First-principles data

PBEsol predicts that Hf$_{3}$O$_{8}$W [P1, #1] has a unit cell volume of 133.2 Å³, a number of atoms in the cell of 12 and a volume per atom of 11.10 Å³.
r²SCAN predicts that OTi [P$\bar{6}$2m, #189] has a unit cell volume of 61.95 Å³ and a number of formula units Z of 3.
PBEsol predicts that Al$_{5}$As$_{5}$InSb [Cm, #8] has a unit cell volume of 607.9 Å³ and a number of formula units Z of 2.
PBE predicts that Cl$_{2}$I$_{4}$Pd [I4$_{1}$md, #109] has a unit cell volume (28 atoms) of 3378 Å³.
r²SCAN predicts that Al$_{2}$Ga$_{3}$N$_{2}$Sb$_{3}$ [I$\bar{4}$m2, #119] has a unit cell volume of 403.5 Å³, a number of formula units Z of 2 and a volume per atom of 20.17 Å³.
r²SCAN gives BaCd$_{2}$ [Imma, #74] a unit cell volume (12 atoms) of 382.1 Å³ and a volume per atom of 31.84 Å³.
PBEsol predicts that AgInO$_{8}$Se$_{2}$ [C2/m, #12] has a unit cell volume of 352.8 Å³ and a number of formula units Z of 2.
PBEsol gives AlCa$_{2}$Ga$_{3}$Zn$_{4}$ [C222, #21] a unit cell volume of 368.6 Å³ and a number of atoms in the cell of 20.
CHGNet 0.3.0 (machine-learned potential) gives Cd$_{5}$O$_{6}$Zn [P$\bar{6}$m2, #187] a unit cell volume (12 atoms) of 184.7 Å³.
r²SCAN gives Ag$_{2}$AlBS$_{4}$ [C2, #5] a unit cell volume of 297.6 Å³ and a number of atoms in the cell of 16.
r²SCAN gives BaF$_{4}$Li$_{2}$ [P6$_{3}$22, #182] a unit cell volume of 201.9 Å³ and a number of atoms in the cell of 14.
PET-OMAD-S (machine-learned potential) predicts that Rh$_{2}$Sn$_{2}$Sr [I4/mmm, #139] has a unit cell volume of 220.3 Å³, a number of formula units Z of 2 and a volume per atom of 22.03 Å³.
r²SCAN gives Ga$_{3}$O$_{6}$Rh [P2$_{1}$/c, #14] a unit cell volume of 430.4 Å³ and a number of formula units Z of 4.
r²SCAN predicts that Co2Pd3Ni3 [Pm] has a unit cell volume (8 atoms) of 99.25 Å³.
LDA gives Ag$_{2}$In [Pmmn, #59] a unit cell volume (Z = 2) of 108.1 Å³ and a volume per atom of 18.01 Å³.
r²SCAN predicts that IrPdV$_{2}$ [Pmmn, #59] has a unit cell volume of 112.0 Å³, a number of atoms in the cell of 8 and a volume per atom of 14.00 Å³.
HSE06 predicts that BaC$_{2}$CaO$_{6}$ [R32, #155] has a unit cell volume (hexagonal axes, 30 atoms) of 430.8 Å³.
SevenNet-0 (machine-learned potential) gives HfMo$_{2}$PtS$_{8}$ [C2/m, #12] a unit cell volume of 470.2 Å³, a number of atoms in the cell of 24 and a volume per atom of 19.59 Å³.
r2SCAN+D3(BJ) predicts that SrSnO2 [P4mm] has a unit cell volume (Z = 1) of 67.26 Å³.
LDA predicts that C$_{4}$GeSi$_{3}$ [P$\bar{4}$3m, #215] has a unit cell volume of 83.79 Å³ and a number of formula units Z of 1.
r²SCAN predicts that AgAl$_{3}$O$_{12}$Si$_{3}$Tl$_{2}$ [Cc, #9] has a unit cell volume of 1485 Å³ and a number of formula units Z of 4.
PBEsol predicts that Si4Ge3C [P-43m] has a unit cell volume of 144.8 Å³, a number of atoms in the cell of 8 and a volume per atom of 18.09 Å³.
r²SCAN predicts that CuF$_{4}$LiNa [Imma, #74] has a unit cell volume of 313.0 Å³ and a number of atoms in the cell of 28.
r²SCAN predicts that Hf3In4 [P4/mbm] has a unit cell volume (Z = 2) of 324.5 Å³.
r2SCAN+rVV10 gives AuInTe$_{4}$Zn$_{2}$ [I$\bar{4}$, #82] a unit cell volume (Z = 2) of 485.6 Å³.
r²SCAN gives rock-salt GeS a unit cell volume (Z = 4) of 156.9 Å³ and a volume per atom of 19.61 Å³.
HSE06 predicts that AlFe$_{6}$Ir [R$\bar{3}$m, #166] has a unit cell volume (hexagonal axes, Z = 3) of 309.1 Å³.
MACE-MPA-0 (machine-learned potential) predicts that Hf$_{2}$In$_{2}$O$_{7}$ [C2/m, #12] has a unit cell volume (Z = 2) of 343.4 Å³.
r2SCAN+rVV10 predicts that Sr3In2P4 [Pnnm] has a unit cell volume of 479.5 Å³ and a number of atoms in the cell of 18.
SevenNet-0 (machine-learned potential) predicts that Mg3HgO4 [P-43m] has a unit cell volume of 110.3 Å³ and a number of atoms in the cell of 8.
PBEsol gives CuTa$_{5}$ [C2/m, #12] a unit cell volume (12 atoms) of 201.3 Å³ and a volume per atom of 16.78 Å³.
LDA predicts that FeHf$_{2}$P$_{2}$Pd [P$\bar{4}$m2, #115] has a unit cell volume of 95.07 Å³, a number of formula units Z of 1 and a volume per atom of 15.84 Å³.